- Sr3NiO4 [Cmcm]: the Bethe-Salpeter equation (on r2SCAN's bands) binding energy of the lowest singlet exciton by the Bethe-Salpeter equation 1.921 eV, height of the first bright exciton above the lowest singlet 1453 meV, separation of the lowest singlet from the first that isn't dark 1447 meV, total oscillator strength of the first bright exciton 0.27 per nm³, best-polarised oscillator strength of the first bright exciton 0.8 per nm³, height of the lowest singlet exciton above the lowest triplet 654.7 meV
- TlNpTaO6 [Imma]: HSE06 hybrid DFT calculated least direct gap 3.44 eV
- Ta14NbAl [Cmmm]: r2SCAN meta-GGA unscreened plasma energy of free electrons 4.65 eV, least unscreened plasma energy over polarisations 3.70 eV, lowest plasmon 21.43 eV, plasmonic quality −ε1/ε2 at 633 nm 0.54, sunlight absorbed by an opaque piece 34 %, daylight through a 10 nm film 32 %
- Ba2V3O9 [P21], -0.5% equibiaxial strain in (001): HSE06 hybrid DFT calculated band gap 2.9 eV
- Na5Ca7Co4N12 [Pm]: r2SCAN meta-GGA volume 15 Å³ per atom
- Bi2Ge3S6 [R3m]: r2SCAN+rVV10 mean Bader basin volume (Bi) 21.8 Å³, mean Bader basin volume (Ge) 18.3 Å³, mean Bader basin volume (S) 25.7 Å³
- Mg5Sb3 [Cm]: r2SCAN+rVV10 mean Bader charge (Mg) 1.49 e, mean Bader charge (Sb) -2.34 e
- CuMnFeO4 [P4122]: r2SCAN+U calculated least direct gap 0.61 eV
- VFe3 [Pm-3n]: LAK (remark: doubtful) volume 13 Å³ per atom
- Cu2CdSiSe4 [I-42m], free carriers (electrons): HSE06 + SOC Seebeck coefficient at 300 K (doping 1e+18 per cm³) -243 μV/K, Seebeck coefficient at 300 K (doping 1e+19 per cm³) -88 μV/K, Seebeck coefficient at 300 K (doping 1e+20 per cm³) -24 μV/K
- NaSbSe2 [C2/c]: r2SCAN meta-GGA bulk modulus 23 GPa
- ζ-Cu10Sn3 [P63/m], Sb substituting for Sn, 1-in-6 replacement: DFT (PBEsol) density of states within about 0.4 eV of the Fermi level 0.243 states/eV per atom
- CaLa4Pt4 [I4/m]: r2SCAN meta-GGA nearest neighbours (La–Pt) 2.91 Å, nearest neighbours (Ca–Pt) 2.98 Å
- NbNi2TeSe2 [P21/m]: r2SCAN+rVV10 plasma frequency 1.92 eV, rms Fermi velocity 2.78 ×10⁵ m/s, resistivity times mean free path 40.9 ×10⁻¹⁶ Ω m², lowest plasma frequency 0.59 eV, highest plasma frequency 3.04 eV, resistivity times mean free path along best axis 17.0 ×10⁻¹⁶ Ω m²
- Mn3(P2S6)S [P3m1]: r2SCAN+rVV10 density 2.82 g/cm³, energy above competing phases 147 meV/atom, cohesive energy 3.85 eV/atom
- SnZnGe2O6 (001) surface [C2/c], 10.6-Å-thick slab: HSE06 hybrid DFT surface electron affinity 3.0 eV